* MgSn(PO4)2 in C2/m, #12, at a temperature of 300 K: r2SCAN median vg (heat carriers, highest-κ direction) 2.7 km/s, median heat-carrier lifetime in the most thermally conductive direction 6.3 ps
* calcium platinum rhodium oxide Ca2PtRhO6 in C2/m, #12, at a temperature of 300 K: r2SCAN median speed of the phonons responsible for heat conduction along the hardest heat-flow direction 2.4 km/s, median τ of heat-carrying phonons along the direction of lowest κ 25 ps
* VO(AsO4) in P21/c, #14, at a temperature of 600 K: r²SCAN+rVV10 median speed of the phonons responsible for heat conduction along the hardest heat-flow direction 2.1 km/s, median τ of heat-carrying phonons along the direction of lowest κ 6.5 ps
* BaH2SiP4O14 in P-1, #2, at a temperature of 600 K: r2SCAN median vg (heat carriers, highest-κ direction) 1.9 km/s
* AgAsO4 in C2/c, #15, at a temperature of 300 K: r2SCAN median speed of the phonons responsible for heat conduction along the hardest heat-flow direction 1.5 km/s, median τ of heat-carrying phonons along the direction of lowest κ 21 ps
* potassium praseodymium palladium oxide KPrPdO3 in C2/m, #12, at a temperature of 300 K: r2SCAN median vg (heat carriers, highest-κ direction) 2.7 km/s, median heat-carrier lifetime in the most thermally conductive direction 14 ps
* cesium chromium sulfide CsCr5S8 in C2/m, #12, at a temperature of 600 K: r2SCAN median speed of the phonons responsible for heat conduction along the hardest heat-flow direction 1.8 km/s, median τ of heat-carrying phonons along the direction of lowest κ 10 ps
* cesium terbium cadmium telluride CsTbCdTe3 in Cmcm, #63, at a temperature of 300 K: r²SCAN+rVV10 median speed of the phonons responsible for heat conduction along the hardest heat-flow direction 0.70 km/s, median τ of heat-carrying phonons along the direction of lowest κ 15 ps
* hafnium zirconium selenide HfZr2Se6 in P-3m1, #164, at a temperature of 600 K: r²SCAN+rVV10 median vg (heat carriers, highest-κ direction) 2.1 km/s, median heat-carrier lifetime in the most thermally conductive direction 7.4 ps
* beta-GeS2 in P21/c, at 300 K: r²SCAN+rVV10 median vg (heat carriers, highest-κ direction) 1.4 km/s, median heat-carrier lifetime in the most thermally conductive direction 8.4 ps
* PrBi2O4I in P4/mmm, #123, at a temperature of 300 K: r2SCAN median vg (heat carriers, highest-κ direction) 1.6 km/s, median heat-carrier lifetime in the most thermally conductive direction 10 ps
* indium vanadium oxide InVO4 in Pnc2, #30, at a temperature of 300 K: r2SCAN median vg (heat carriers, highest-κ direction) 2.8 km/s, median heat-carrier lifetime in the most thermally conductive direction 7.2 ps
* SrMgH4 in Cmc21, at 300 K: r2SCAN median vg (heat carriers, highest-κ direction) 2.9 km/s, median heat-carrier lifetime in the most thermally conductive direction 3.0 ps
* Y2NBr2Cl in C2/m, #12, at a temperature of 300 K: r²SCAN+rVV10 median speed of the phonons responsible for heat conduction along the hardest heat-flow direction 1.2 km/s, median τ of heat-carrying phonons along the direction of lowest κ 23 ps
* P2S3 in Pmn21, #31, at a temperature of 300 K: r²SCAN+rVV10 median speed of the phonons responsible for heat conduction along the hardest heat-flow direction 1.7 km/s, median τ of heat-carrying phonons along the direction of lowest κ 11 ps
* Sr2ZnSbP in Cmc21, #36, at a temperature of 600 K: r²SCAN+rVV10 median vg (heat carriers, highest-κ direction) 1.5 km/s, median heat-carrier lifetime in the most thermally conductive direction 4.8 ps
* NbS2Cl2 in C2/m, #12, at a temperature of 300 K: r²SCAN+rVV10 median vg (heat carriers, highest-κ direction) 2.9 km/s, median heat-carrier lifetime in the most thermally conductive direction 15 ps
* ZnGeO3 in C2/c, #15, at a temperature of 300 K: r2SCAN median speed of the phonons responsible for heat conduction along the hardest heat-flow direction 1.8 km/s, median τ of heat-carrying phonons along the direction of lowest κ 5.3 ps
* SnP2S6 in R3, #146, at a temperature of 600 K: r²SCAN+rVV10 median vg (heat carriers, highest-κ direction) 2.3 km/s, median heat-carrier lifetime in the most thermally conductive direction 11 ps
* SiO2 in I-42d, #122, at a temperature of 300 K: r2SCAN median vg (heat carriers) 5.6 km/s
* Ga4B6O15 in R3, #146, at a temperature of 300 K: r2SCAN median speed of the phonons responsible for heat conduction along the hardest heat-flow direction 2.7 km/s, median τ of heat-carrying phonons along the direction of lowest κ 15 ps
* nickel chromium sulfide NiCr3S6 in R-3, #148, at a temperature of 600 K: r2SCAN median speed of the phonons responsible for heat conduction along the hardest heat-flow direction 2.0 km/s, median τ of heat-carrying phonons along the direction of lowest κ 5.4 ps
* AsO2 in P-1, #2, at a temperature of 300 K: r²SCAN+rVV10 median speed of the phonons responsible for heat conduction along the hardest heat-flow direction 1.3 km/s, median τ of heat-carrying phonons along the direction of lowest κ 21 ps
* příbramite (CuSbSe2) in Pnma, #62, at a temperature of 300 K: r²SCAN+rVV10 median vg (heat carriers, highest-κ direction) 1.4 km/s, median heat-carrier lifetime in the most thermally conductive direction 18 ps
* Ca2BiO2(AsO4) in Cmc21, #36, at a temperature of 600 K: r2SCAN median speed of the phonons responsible for heat conduction along the hardest heat-flow direction 1.7 km/s, median τ of heat-carrying phonons along the direction of lowest κ 2.2 ps
* CaSnS2 in P21/m, at 300 K: r²SCAN+rVV10 median speed of the phonons responsible for heat conduction along the hardest heat-flow direction 1.7 km/s, median τ of heat-carrying phonons along the direction of lowest κ 10 ps
* Cs2AlP3O10 in P21/c, #14, at a temperature of 300 K: r2SCAN median speed of the phonons responsible for heat conduction along the hardest heat-flow direction 1.3 km/s, median τ of heat-carrying phonons along the direction of lowest κ 7.8 ps
* Bi3O4Cl in C2/c, #15, at a temperature of 300 K: r2SCAN median speed of the phonons responsible for heat conduction along the hardest heat-flow direction 0.98 km/s, median τ of heat-carrying phonons along the direction of lowest κ 8.8 ps
* alpha-Zr2O(PO4)2 in C2/m, at 600 K: r2SCAN median speed of the phonons responsible for heat conduction along the hardest heat-flow direction 2.0 km/s, median τ of heat-carrying phonons along the direction of lowest κ 5.2 ps
* ZnTeO4 in C2/c, at 300 K: r2SCAN median vg (heat carriers, highest-κ direction) 2.7 km/s, median heat-carrier lifetime in the most thermally conductive direction 7.1 ps
* cesium zirconium oxide Cs2ZrO3 in Cmcm, #63, at a temperature of 300 K: r2SCAN median vg (heat carriers, highest-κ direction) 3.4 km/s, median heat-carrier lifetime in the most thermally conductive direction 0.91 ps
* titanium tin oxide TiSnO3 in P21/m, #11, at a temperature of 300 K: r²SCAN+rVV10 median vg (heat carriers, highest-κ direction) 2.1 km/s, median heat-carrier lifetime in the most thermally conductive direction 4.0 ps